First-principles data

Crystal; Space group; Method; Remark; Result
CdGaAsS; R3m; PBEsol; -; conventional cell volume (hexagonal axes, 12 atoms) 282.7 Å³
ordered Mg₀.₅Zn₀.₅O; C2/m; PET-MAD-S 1.6 (machine-learned potential); -; "conventional cell volume 152.4 Å³; number of atoms in the cell 16"
LaNi₄Zn; P6̄m2; PBEsol; -; conventional cell volume (Z = 1) 85.47 Å³
D024 ZrPd₃; -; r2SCAN; -; conventional cell volume (Z = 4) 256.0 Å³
Ga2Al2Te5S; Cm; MACE-MPA-0+D3(BJ) (machine-learned potential); doubtful: this method may have relaxed the cell to another structure than the given one; conventional cell volume (20 atoms) 543.1 Å³
La₃Mg₃PtGe₂; P6̄2m; r2SCAN; -; conventional cell volume (9 atoms) 219.7 Å³
AsTeSe3; P21/m; r²SCAN+rVV10; -; conventional cell volume (Z = 2) 259.0 Å³
YZr₃; Pm3̄m; r2SCAN; -; conventional cell volume (Z = 1) 100.4 Å³
niobium oxyphosphate (NbPO₅); C2/c; PBEsol; -; conventional cell volume (Z = 4) 362.1 Å³
Ba₅Sb₂O₂; P4/mmm; r2SCAN; -; "conventional cell volume (Z = 1) 303.7 Å³; volume per atom 33.74 Å³"
Cs₃Bi₂I₆Cl₃; P3̄m1; optB88-vdW; -; conventional cell volume (14 atoms) 591.4 Å³
hafnium ditelluride (HfTe₂); P6₃mc; r²SCAN+rVV10; -; conventional cell volume (Z = 2) 188.1 Å³
Pb₃S₂Se; C2/c; r2SCAN; -; conventional cell volume (24 atoms) 662.5 Å³
NaSbSe₂; R3̄m; r2SCAN; -; conventional cell volume (hexagonal axes, 12 atoms) 310.0 Å³
TaIr3O8; R-3; TM; -; "conventional cell volume (hexagonal axes) 363.7 Å³; number of atoms in the cell 36; volume per atom 10.10 Å³"
BaPb2TeO6; P21/c; r2SCAN; -; "conventional cell volume 335.2 Å³; number of atoms in the cell 20; volume per atom 16.76 Å³"